First-principles data

Na3RhCl6 (space group P-31c)
functional: r²SCAN
EFG V$_{zz}$ (Rh): 0.30 ×10²¹ V/m²
EFG asymmetry (Rh): 0.00
EFG V$_{zz}$ (Cl): 18.2 ×10²¹ V/m²
EFG asymmetry (Cl): 0.10
Cl quadrupolar coupling constant C$_{Q}$ (absolute value): 36.0 MHz
highest Cl NQR frequency: 18.1 MHz

ScMg2Sb (space group P4/mmm)
functional: r²SCAN
EFG V$_{zz}$ (Sc): -1.89 ×10²¹ V/m²
EFG asymmetry (Sc): 0.13
Sc quadrupolar coupling constant C$_{Q}$ (absolute value): 10.0 MHz
highest Sc NQR frequency: 2.15 MHz
EFG V$_{zz}$ (Mg): -1.68 ×10²¹ V/m²
EFG asymmetry (Mg): 0.42

IrRhV (space group Cmcm)
functional: r²SCAN
EFG V$_{zz}$ (V): -0.85 ×10²¹ V/m²
EFG asymmetry (V): 0.65
V quadrupolar coupling constant C$_{Q}$ (absolute value): 1.07 MHz
highest V NQR frequency: 0.220 MHz
EFG V$_{zz}$ (Rh): -1.80 ×10²¹ V/m²

C$_{12}$H$_{16}$BrNO$_{3}$ (space group P$\bar{1}$)
functional: r²SCAN+rVV10
EFG V$_{zz}$ (N): -8.00 ×10²¹ V/m²
EFG asymmetry (N): 0.13
N quadrupolar coupling constant C$_{Q}$ (absolute value): 3.95 MHz
highest N NQR frequency: 3.10 MHz
EFG V$_{zz}$ (Br): 71.5 ×10²¹ V/m²
EFG asymmetry (Br): 0.02

LaScMgGe2 (space group I-4m2)
functional: r²SCAN
EFG V$_{zz}$ (Ge): -9.92 ×10²¹ V/m²
EFG asymmetry (Ge): 0.88
Ge quadrupolar coupling constant C$_{Q}$ (absolute value): 47.0 MHz
highest Ge NQR frequency: 7.32 MHz

Hf$_{3}$MgP$_{4}$ (space group P2/c)
functional: r²SCAN
EFG V$_{zz}$ (Mg): -0.19 ×10²¹ V/m²
EFG asymmetry (Mg): 0.10
Mg quadrupolar coupling constant C$_{Q}$ (absolute value): 0.908 MHz
highest Mg NQR frequency: 0.272 MHz

SrPdSn2Si (space group I4mm)
functional: r²SCAN
EFG V$_{zz}$ (Sr): 2.78 ×10²¹ V/m²
EFG asymmetry (Sr): 0.00
Sr quadrupolar coupling constant C$_{Q}$ (absolute value): 20.5 MHz
highest Sr NQR frequency: 3.42 MHz
EFG V$_{zz}$ (Pd): -4.00 ×10²¹ V/m²
EFG asymmetry (Pd): 0.00

Ir$_{4}$Sc$_{4}$Y$_{3}$ (space group Immm)
functional: r²SCAN
EFG V$_{zz}$ (Sc): -0.91 ×10²¹ V/m²
EFG asymmetry (Sc): 0.49
Sc quadrupolar coupling constant C$_{Q}$ (absolute value): 4.87 MHz
highest Sc NQR frequency: 1.02 MHz